First-principles data

r2SCAN+rVV10 gives In3Nb4O8 in P-6m2, No. 187 a magnetic moment of 0.00 μB/formula unit.
r2SCAN gives Ga4As2O9 in Pmna, No. 53 a magnetic moment of 0.00 μB/formula unit.
r2SCAN+U predicts that Cr2CCl2 in P-3m1, No. 164 has a magnetic moment of 0.00 μB/formula unit.
r2SCAN gives Y2PtZrO6 in C2/m, No. 12 a magnetic moment of 0.00 μB/formula unit.
r2SCAN gives LaSi in Cmcm, No. 63 a magnetic moment of 0.00 μB/formula unit.
r2SCAN gives ZrNiSi in Pnma, No. 62 a magnetic moment of 0.00 μB/formula unit.
r2SCAN gives Fe3C4H6S3 in C2/m, No. 12 a magnetic moment of 0.00 μB/formula unit.
r2SCAN predicts that La3Mg3PtGe2 in P-62m, No. 189 has a magnetic moment of 0.00 μB/formula unit.
PBE gives FeB in Pnma, No. 62 a magnetic moment of 1.12 μB/formula unit.
r2SCAN gives PbHfO3 in Ima2, No. 46 a magnetic moment of 0.00 μB/formula unit.
r2SCAN gives Ti3NbO in Pm-3m a magnetic moment of 0.00 μB/formula unit.
r2SCAN gives NaCu2InI6 in Cm a magnetic moment of 0.00 μB/formula unit.